Calculations on a (101) slab of TaGa (P4/mmm, no. 123) with DFT (r2SCAN) yield an adsorption energy of the undissociated CO2 molecule with the r²SCAN meta-GGA of -0.79 eV.